Calculated properties

ScTaO4 (space group C2/c) by DFT-PBE → cell volume V (Z = 4) 271.3 Å³
potassium barium phosphate (KBaPO4) (space group Pnma, #62) by DFT-r2SCAN → cell volume (28 atoms) 436.8 Å³
lutetium oxychloride (LuOCl) (space group P4/nmm, #129) by DFT-r2SCAN → unit cell volume (Z = 2) 97.08 Å³, volume per atom 16.18 Å³
LaCu4AsP2 (space group P4/nmm) by DFT-r2SCAN → unit cell volume (16 atoms) 255.0 Å³
Sr6Bi2AsS (space group P21/c) by r2SCAN+rVV10 → unit cell volume 730.8 Å³, number of formula units Z 2
ZrTaC2 (space group R-3m) by DFT-PBEsol → unit cell volume (hexagonal axes) 140.9 Å³, number of formula units Z 3
magnesium sulfate (MgSO4) (space group I41/amd, #141) by DFT-r2SCAN → volume of the unit cell (Z = 4) 244.3 Å³
Lu2Be2CoAlO8 (space group P21/c, #14) by DFT-r2SCAN → unit-cell volume (28 atoms) 282.5 Å³
CoNiSi2 (space group Pmc21) by PET-OMat-S (machine-learned potential) → unit cell volume 95.34 Å³, number of formula units Z 2
Ta5C4N (space group I4/m, #87) by DFT-r2SCAN → cell volume 220.8 Å³, number of atoms in the cell 20
Zn2AlO2N (space group Pca21, #29) by DFT-r2SCAN → unit cell volume 270.2 Å³, number of formula units Z 4
lithium sulfide (Li2S) (space group P63/mmc, #194) by DFT-r2SCAN → cell volume (6 atoms) 84.84 Å³
C6H6AsBrO3 (space group P21/c, #14) by r2SCAN+rVV10 → cell volume V 762.3 Å³, number of atoms in the cell 68
Hf2WGa3 (space group R-3m, #166) by HISS → cell volume V (hexagonal axes, 18 atoms) 305.3 Å³
AgMg2AlSe4 (space group Pmn21, #31) by DFT-r2SCAN → unit-cell volume 407.4 Å³, number of atoms in the cell 16, volume per atom 25.46 Å³
Mg4RhHg2Ag (space group R-3m) by SevenNet-0 (machine-learned potential) → conventional cell volume (hexagonal axes) 448.4 Å³, number of formula units Z 3